Computed values

r2SCAN+U run on CeTiO3Cl (C2/m) finished: electron effective mass along [010] = 4.7 m_0, electron effective mass along a = 12 m_0
r²SCAN run on Ca2Pd3O8 (R-3m) finished: electron mass m* in the basal (ab) plane = 1.9 m_0, electron effective mass along c = 1.5 m_0
r2SCAN+rVV10 run on silver gold aluminum telluride (AgAuAl₂Te₄) (I-42m, No. 121) finished: electron mass m* in the basal (ab) plane = 0.11 m_0, electron effective mass along c = 0.18 m_0
r2SCAN+rVV10 run on potassium sodium niobium selenide (K₂NaNbSe₄) (I-42m, No. 121) finished: electron mass m* in the basal (ab) plane = 0.97 m_0, electron effective mass along c = 1.1 m_0